According to r²SCAN+rVV10, tetragonal uranium nitride bromide (I4/mmm) (remark: the magnetic order is undecided) has a net magnetic moment of 2.00 μB/formula unit.
At the r²SCAN level, orthorhombic TiKOTe (Pmm2) (remark: another spin order may be lower) shows a magnetic moment per formula unit of 1.05 μB.
At the r²SCANh level, SrI2 (Fm-3m) shows a total spin moment per formula unit of 0.00 μB.
At the r²SCAN level, orthorhombic gadolinium trichloride (Cmcm) shows a total magnetic moment per formula unit of 7.0 μB.
According to r²SCAN, monoclinic Pd₃Ni₂ (C2/c) has a magnetic moment per formula unit of 2.74 μB.
According to r²SCAN, InCr2Se4 (Fd-3m) has a magnetic moment of 6.82 μB per formula unit.
At the r²SCAN+rVV10 level, C30H26MnN4O4S2 (P-1) shows a net magnetic moment per formula unit of 5.00 μB.
According to r²SCAN+D4, orthorhombic zinc monosulfide (Pnma) has a magnetic moment per formula unit of 0.00 μB.
According to r²SCAN, orthorhombic Ga₄ZnTi₃ (Pmna) has a total spin moment of 0.00 μB/formula unit.
According to GGA-PBEsol, Fe4Pt3Pd (Pmmm) has a magnetic moment of 12.94 μB per formula unit.
At the r²SCAN level, tetragonal TcTi₃H₄ (P4/mmm) shows a total magnetic moment of 0.00 μB/formula unit.
At the r²SCAN+rVV10 level, tetragonal Mg₂LaSb₂ (I4/mmm) shows a net magnetic moment of 0.00 μB/formula unit.
At the r²SCAN level, trigonal La₂NaPS₂ (P3̄m1) shows a magnetic moment per formula unit of 0.00 μB.
According to r²SCAN+rVV10, low-temperature monoclinic bismuth orthophosphate has a net moment of 0.00 μB/formula unit.
At the r²SCAN level, orthorhombic AlTcZr (Cmcm) shows a magnetic moment of 0.00 μB/formula unit.
At the r²SCAN level, orthorhombic CoMnGe shows a total spin moment per formula unit of 4.01 μB.
According to r²SCAN, Mo2Fe3Si (P63/mmc) has a total magnetic moment of 7.4 μB per formula unit.
At the r²SCAN level, Pd2MnGa (I4/mmm) shows a total magnetic moment per formula unit of 4.37 μB.
At the r²SCAN level, L12 Au₃Ag shows a magnetic moment of 0.00 μB per formula unit.
At the r²SCAN level, hexagonal SnFe₆Ge (P6̄m2) shows a net magnetic moment per formula unit of 15.73 μB.
According to r²SCAN+U, monoclinic MoCaO₃ (P2₁/c) has a net moment per formula unit of 0.00 μB.
At the HSE level, Cs2CrF5 (P4/mmm) shows a magnetic moment of 0.00 μB/formula unit.
According to r²SCAN, CrAlF6 (Fm-3m) (remark: other calculations of this phase find no net moment) has a magnetic moment per formula unit of 3.00 μB.
According to rev-vdW-DF2, trigonal InPb₂I₅ (P3m1) has a total magnetic moment of 0.00 μB/formula unit.
At the r²SCAN+rVV10 level, tetragonal TlRbS₂ (I4̄m2) shows a magnetic moment per formula unit of 0.00 μB.
At the r²SCAN level, Li3Y2P3 (R-3m) shows a total spin moment of 0.00 μB per formula unit.
According to r²SCAN, cubic Ru₂HfSc (Fm3̄m) has a magnetic moment per formula unit of 0.00 μB.
According to r²SCAN, orthorhombic SrRbI₃ (Cmcm) has a magnetic moment of 0.00 μB/formula unit.
According to GGA-PBEsol, D03 GaFe₃ has a total magnetic moment per formula unit of 6.17 μB.
At the r²SCAN level, cubic Rh₂BeO₄ (Fd3̄m) shows a total spin moment of 0.00 μB/formula unit.
At the LDA level, tetragonal Ni₃Mn (I4/mmm) (remark: not the ground state) shows a net magnetic moment per formula unit of 2.97 μB.
At the GGA-PBE level, hexagonal Ga₅V₃Ta₃ (P6₃/mmc) shows a total spin moment of 0.00 μB/formula unit.